Calculated properties

According to r²SCAN, the Fe-Rh-Pt compound FeRh6Pt2 [P42/mnm] has a ΔEf of -0.08 eV/atom.
According to OFR2, MnP-type chromium arsenide has a ΔEf of -0.29 eV/atom.
According to r²SCAN, Mn2AlCr3S8 (manganese aluminum chromium sulfide) [R-3m] has a ΔEf of -1.14 eV/atom.
At the HSE level, ordered Cs1.5Rb0.5Se [I-42d] shows a ΔEf of -1.17 eV/atom.
According to r²SCAN+U, strontium cobalt tungstate [P-1] has a ΔEf of -2.63 eV/atom.
At the r²SCAN+rVV10 level, Mg7AlSbTe7 [Pmm2] shows a ΔEf of -0.90 eV/atom.
According to r²SCAN+rVV10, PbGa2NpBr8 (lead gallium neptunium bromide) [P2/m] has a ΔEf of -1.08 eV/atom.
According to GGA-PBEsol, MoSeTe [P63mc] (remark: doubtful: it includes the strain energy of another functional's geometry) has a ΔEf of -0.46 eV/atom.
According to r²SCAN, Zr3TiGa2 [Cmmm] has a ΔEf of -0.45 eV/atom.
At the r²SCAN level, ordered Mg0.5Cd0.5TiO3 [R3] shows a ΔEf of -2.88 eV/atom.
At the r²SCAN level, CaBe4SiP2 [R-3m] shows a ΔEf of -0.44 eV/atom.
At the r²SCAN level, K4Nb2Si8O23 [P-1] shows a ΔEf of -2.91 eV/atom.